First-principles data

Zr4Co4Si7 (I4/mmm); DFT (r2SCAN); degree of elongation of the equilibrium particle shape: 1; flatness of the minimum-surface-energy crystal shape: 1.068; Wulff area fraction of the main facet family: 20 %; average surface energy γ<sub>avg</sub> of the Wulff particle: 2.23 J/m2; nanoparticle formation energy (size 5 nm): -0.529 eV/atom; sphericity (Wulff construction): 0.97
CaCu<sub>4</sub>Si<sub>2</sub> (I4/mcm, No. 140); DFT (r2SCAN); volume-normalised absorption cross-section of a small spherical particle in water over 400–700 nm: 15 μm²/μm³; volume-normalised absorption cross-section of a small spherical particle in water over 700–1350 nm: 9.3 μm²/μm³
(10-10)-oriented YRhIn surface (P-62m, No. 189), top layer Y, then Rh; DFT (r2SCAN); work function Φ: 3.31 eV
Cu<sub>4</sub>Au<sub>3</sub>Al (Immm, No. 71); DFT (r2SCAN); shear modulus G: 43.8 GPa; E: 120 GPa; lateral contraction ratio ν: 0.37; crystal density: 12.8 g/cm^3; bulk modulus (K): 156 GPa; A^U: 1.4
MnScIrO6 (P-31c), at 300 K; r²SCAN+U; cubic-to-harmonic force ratio in percent at classical thermal displacements: 15; four-phonon percentage of the total scattering rate of heat-carrying phonons: 3; percent of lattice heat conduction due to interband phonon tunneling: 7
PbLa<sub>2</sub>S<sub>4</sub> (I-42d, No. 122); r²SCAN+rVV10; lightest principal electron mass: 0.42 m0; electron effective mass in the heaviest direction: 0.96 m0; electron density-of-states effective mass: 1.04 m0; interband spacing to the next-higher band at the electron band edge: 0.59 eV; smallest splitting between the lowest and next conduction bands near the conduction band minimum: 0.36 eV; absolute CBM offset between spin channels: 0.00 eV
Sr<sub>2</sub>Zn(BO<sub>3</sub>)<sub>2</sub> (C2/m, No. 12); DFT (r2SCAN); ∂E<sub>g</sub>/∂p: 51.2 meV/GPa; theoretical ∂E<sub>g</sub>/∂(ln V): -5.23 eV; theoretical volume deformation potential of the minimum direct band gap: -5.23 eV; bulk modulus (K): 102 GPa
KNaSO<sub>4</sub> (P3m1, No. 156); diffusion Monte Carlo on cohesion (with LDA's fixed nodes, against r²SCAN); ΔE<sub>coh</sub> (DMC − DFT): -0.06 eV/atom
RuNi2Cu (R3m), (11-20) surface, 5.1 Å film; DFT (r2SCAN); work function Φ: 4.39 eV
MnCoPt<sub>2</sub> (P4/mmm, No. 123); DFT (r2SCAN); Co quadrupolar coupling constant C<sub>Q</sub> (absolute value): 42.3 MHz; highest ν<sub>NQR</sub>(Co): 8.84 MHz
Mg<sub>2</sub>V<sub>2</sub>O<sub>7</sub> (C2/m, No. 12); DFT (PBEsol); lowest Γ-point phonon frequency excluding acoustic modes (imaginary reported as negative): 74.96 cm^-1; ε<sub>∞</sub> (isotropic average): 4.415; polarization-averaged long-wavelength refractive index: 2.101
Ti<sub>8</sub>C<sub>3</sub>N<sub>2</sub> (C2/m, No. 12); DFT (r2SCAN); density of states at the Fermi energy: 0.44 per eV per atom
Y<sub>2</sub>NiPdO<sub>6</sub> (P2<sub>1</sub>/c, No. 14); r²SCAN+U; average Y Bader charge: 2.25 e; average Ni Bader charge: 1.34 e; average Pd Bader charge: 1.42 e; average O Bader charge: -1.21 e
Sr<sub>3</sub>WN<sub>4</sub> (Cmcm, No. 63); the learned potential PET-MAD, at its own relaxed structure and not DFT's; mean atomic volume of the MLFF-optimized structure: 17.15 Å^3/atom; MLIP formation energy (MLIP-relaxed structures): -1.095 eV/atom; formation energy with respect to competing phases, with relaxations and energies from the same ML interatomic potential: 95 meV/atom
La<sub>2</sub>AuZnSi<sub>2</sub> (P-6m2, No. 187); HSE12s; N(E) within ~0.2 eV of E<sub>F</sub>: 0.665 states/eV per atom
TiB (Cmcm); DFT (LDA) (remark: doubtful: it includes the strain energy of another functional's geometry); ΔE<sub>f</sub>: -0.87 eV/atom; vs experiment: TiB (Pnma): formation enthalpy = -160.25 kJ/mol (298 K)
Rb<sub>7</sub>NbAs<sub>4</sub> (Pmn2<sub>1</sub>, No. 31); r²SCAN+rVV10; average volume of rubidium atoms by Bader partitioning: 30.6 Å³; average volume of niobium atoms by Bader partitioning: 18.1 Å³; average volume of arsenic atoms by Bader partitioning: 48.2 Å³
Mg<sub>2</sub>HfO<sub>4</sub> (C2/m, No. 12); DFT (r2SCAN); electron effective mass along the b axis: 0.39 m0; m<sub>e</sub>* (31° from [001]): 0.61 m0; electron eff. mass (31° off the (100) normal): 0.92 m0
BaV<sub>2</sub>MoO<sub>8</sub> (C2/m, No. 12); r²SCAN+U; ΔE<sub>f</sub>: -2.54 eV/atom
cubic Au (111)/monoclinic ScTaO<sub>4</sub> (110) stack, fit 2; r²SCAN+rVV10; shortest nearest-neighbor distance across the interface: 2.39 Å; interfacial dipole energy: 0.398 eV
orthorhombic SnS (100)/cubic ScNiSb (110) stack; r²SCAN+rVV10; work of separation: 1.02 J/m2; shortest nearest-neighbor distance across the interface: 2.51 Å; interfacial dipole energy: -0.187 eV
MgAl<sub>2</sub>O<sub>4</sub> spinel, substitutional F impurity at the O site (F<sub>O</sub>), Δμ at the growth limit of lowest defect ΔH<sub>f</sub>; r²SCAN with HSE06 band edges (remark: further charges may be stable); defect formation energy E^f for a mid-gap Fermi level: -0.32 eV
BeRh2O4 (Pnma); hybrid DFT (HSE06); total magnetic moment per atom: 0.00 μB per atom
Ba2Sr3Au4 (P21/c); DFT (r2SCAN); electric field gradient V<sub>zz</sub> at Ba: 3.87 ×10²¹ V/m²; EFG asymmetry parameter η at the Ba site: 0.87; Ba quadrupolar coupling constant C<sub>Q</sub> (absolute value): 22.1 MHz; highest ν<sub>NQR</sub>(Ba): 12.3 MHz
Na<sub>3</sub>I<sub>2</sub>Br (Immm, No. 71); r²SCAN+rVV10; ΔE<sub>f</sub>: -1.57 eV/atom
TmAgTe₂ (P-42₁m); r²SCAN and r²SCAN+rVV10 (remark: signs depend on the cell's orientation); Pockels tensor component r<sub>41</sub> (electronic part): 0.14 pm/V; Pockels tensor component r<sub>63</sub> (electronic part): 0.13 pm/V
LaMg5Ga2 (Immm); DFT (r2SCAN); electric field gradient V<sub>zz</sub> at La: 11.5 ×10²¹ V/m²; EFG asymmetry parameter η at the La site: 0.05; La quadrupolar coupling constant C<sub>Q</sub> (absolute value): 57.4 MHz; highest ν<sub>NQR</sub>(La): 12.3 MHz; electric field gradient V<sub>zz</sub> at Ga: -1.35 ×10²¹ V/m²; EFG asymmetry parameter η at the Ga site: 0.16
Si<sub>5</sub>CGe<sub>4</sub> (I-4m2, No. 119); DFT (PBEsol); stiffness matrix element C33: 155.7 GPa; stiffness matrix element C44: 73.90 GPa; VRH Poisson's ratio: 0.243; empirically predicted hardness H<sub>V</sub>: 8.757 GPa; longitudinal sound velocity v<sub>l</sub> (polycrystalline): 6.577 km s⁻¹; v<sub>t</sub> (polycrystal): 3.831 km s⁻¹
luzonite-type InGa<sub>3</sub>P<sub>4</sub>, substitutional Mg impurity at the Ga site (Mg<sub>Ga</sub>); r²SCAN with HSE06 band edges; (0/-) defect level above the top of the valence band: 0.06 eV; (0/-) defect level below the bottom of the conduction band: 1.99 eV
delta-Al(OH)<sub>3</sub>; DFT (r2SCAN); n<sub>a</sub>: 1.630; n<sub>b</sub>: 1.647; refractive index for light polarized along the c axis: 1.654; vs experiment: Al(OH)3 (bayerite, P21/c): refractive index = 1.583 (at 589 nm); Al(OH)3 (gibbsite, P21/c): refractive index = 1.59 (at 589 nm)
ThPdAl (P-62m, No. 189); DFT (r2SCAN); partial DOS of Th 6d states at E<sub>F</sub> per eV and Th atom: 0.63; partial DOS of Th 5f states at E<sub>F</sub> per eV and Th atom: 0.17; partial DOS of Pd 4d states at E<sub>F</sub> per eV and Pd atom: 0.11; partial DOS of Al 3p states at E<sub>F</sub> per eV and Al atom: 0.27
Ba<sub>3</sub>Ag<sub>2</sub>S<sub>4</sub> (C2/m, No. 12), n-type conduction; HSE06 + SOC; (PF/τ)_max (300 K): 7.1 ×10¹⁰ W/(m K² s); (PF/τ)_max (600 K): 17 ×10¹⁰ W/(m K² s); (PF/τ)_max (900 K): 27 ×10¹⁰ W/(m K² s)